Simulation summary

Within DFT (PBEsol), TiSiC2 (#115) is found to have a frequency of the lowest Γ-point optical mode (negative values denote imaginary frequencies) of 255.5 cm^-1, a lattice thermal conductivity (κxx + κyy + κzz)/3 at 300 K of 80.45 W/(m K), a lattice thermal conductivity perpendicular to the c axis at 300 K of 96.34 W/(m K), a lattice contribution to the c-axis thermal conductivity at 300 K of 48.65 W/(m K) and a directionally averaged lattice thermal conductivity at 300 K without isotope scattering of 87.20 W/(m K). O1-NiO2 (strained +1.2% in shear between [1-100] and [0001]) was studied in rVV10 (remark: doubtful: it relaxed to a cell whose proportions differ from the given one's by over 8%), where its frequency of the lowest Γ-point optical mode (negative values denote imaginary frequencies) equals 471.8 cm^-1. Al4TaSc (#216) was studied in vdW-DF-cx, where its frequency of the lowest Γ-point optical mode (negative values denote imaginary frequencies) equals 131.1 cm^-1. PbAt2 (#186) (uniaxial ε_[11-20] = +2.4%, ε⊥ = 0) was studied in r2SCAN+rVV10, where its frequency of the lowest Γ-point optical mode (negative values denote imaginary frequencies) equals 12.33 cm^-1. Within DFT (PBEsol), YRuGa (P-6m2) is found to have a frequency of the lowest Γ-point optical mode (negative values denote imaginary frequencies) of 113.8 cm^-1. PbSiTeO6 (P312) was studied in DFT (PBEsol), where its frequency of the lowest Γ-point optical mode (negative values denote imaginary frequencies) equals 82.50 cm^-1, its mean electronic dielectric constant ε∞ equals 4.340, its long-wavelength index of refraction (isotropic average) equals 2.083 and its ne − no equals -0.016. NiBaO2 (#63) (strained +2.4% in shear between [001] and [010]) was studied in rigid-ion Morse (force field) (remark: doubtful: it relaxed to a cell whose proportions differ from the given one's by over 8%), where its frequency of the lowest Γ-point optical mode (negative values denote imaginary frequencies) equals 52.66 cm^-1. Within DFT (PBEsol), ScYSe2O6F2 (#6) is found to have a frequency of the lowest Γ-point optical mode (negative values denote imaginary frequencies) of 54.31 cm^-1, a mean electronic dielectric constant ε∞ of 3.299 and a long-wavelength index of refraction (isotropic average) of 1.816. Within hybrid DFT (HSE06), Ti3Hf3GeSi2 (#189) is found to have a frequency of the lowest Γ-point optical mode (negative values denote imaginary frequencies) of 118.1 cm^-1. Within SevenNet-0 (machine-learned potential), Ga2ZnLa (#123) is found to have a frequency of the lowest Γ-point optical mode (negative values denote imaginary frequencies) of -63.79 cm^-1. Within PET-MAD-S 1.6 (machine-learned potential), TlLi2PO4 (#121) (uniaxially strained by -0.5% along [100]) is found to have a frequency of the lowest Γ-point optical mode (negative values denote imaginary frequencies) of 46.39 cm^-1. TeO3 (R-3c) (-3% biaxial strain in the (11-20) plane) was studied in DFT (PBEsol), where its frequency of the lowest Γ-point optical mode (negative values denote imaginary frequencies) equals 196.4 cm^-1, its mean electronic dielectric constant ε∞ equals 5.162 and its long-wavelength index of refraction (isotropic average) equals 2.272.